First-principles data

Crystal  Symmetry  Case  Method  Remark  Result
ordered Sn0.4Si0.1Ge0.5  #44  -  GGA-PBEsol  -  lowest ω_opt(Γ) (< 0 if imaginary) 35.24 cm-1
SnCd3STe3  Pm  -  r²SCAN  -  lowest ω_opt(Γ) (< 0 if imaginary) 35.76 cm-1
zirconium trisulphide  #11  [100] axis strained uniaxially by +0.75%  GFN1-xTB (tight binding)  doubtful: it relaxed to a cell whose proportions differ from the given one's by over 8%  lowest ω_opt(Γ) (< 0 if imaginary) 78.43 cm-1
stannite-type HgCu2SiTe4  -  +3% (110) biaxial strain  LDA  -  lowest ω_opt(Γ) (< 0 if imaginary) 39.39 cm-1
WC-type ruthenium monoboride  -  -  SG4  -  lowest ω_opt(Γ) (< 0 if imaginary) 560.9 cm-1
calcium silicon nitride  #122  -  r²SCAN  -  lowest ω_opt(Γ) (< 0 if imaginary) 155.9 cm-1
Sr2ZnNBi  #11  -  r²SCAN  -  lowest ω_opt(Γ) (< 0 if imaginary) 49.66 cm-1; average κL at room temperature 1.968 W/(m K); orientation-averaged phonon thermal conductivity at room temperature for isotopically pure material 1.976 W/(m K)
CdZn2S2Se  Cmc21  -  r²SCAN  -  lowest ω_opt(Γ) (< 0 if imaginary) 51.17 cm-1
LuHAt2  #194  under an applied pressure of 2 GPa  r2SCAN+D3(BJ)  -  lowest ω_opt(Γ) (< 0 if imaginary) 16.21 cm-1
Re2NbZr  #123  under +3.38% shear between [100] and [001]  HSE06  -  lowest ω_opt(Γ) (< 0 if imaginary) 127.6 cm-1
Zr2N2Se  #194  -  HISS  -  lowest ω_opt(Γ) (< 0 if imaginary) 73.78 cm-1
AlCa3N3  #123  [001] axis strained uniaxially by -1%  HSE06  -  lowest ω_opt(Γ) (< 0 if imaginary) 115.6 cm-1
Sn3NiHf2  #166  fixed Hf2NiAl3 cell  GGA-PBEsol  -  lowest ω_opt(Γ) (< 0 if imaginary) -51.05 cm-1
BaHfAs2O8  C2/m  -  r2SCAN+D3(BJ)-ATM  -  lowest ω_opt(Γ) (< 0 if imaginary) 28.90 cm-1; ⟨ε∞⟩ 3.063; polarization-averaged long-wavelength refractive index 1.750
Si2S3O  C2  +2% biaxial strain in the (010) plane  HSE12s  -  lowest ω_opt(Γ) (< 0 if imaginary) 98.81 cm-1
Al4NP2Sb  P-4m2  +0.8% biaxial strain in the (110) plane  GGA-PBEsol  -  lowest ω_opt(Γ) (< 0 if imaginary) 59.14 cm-1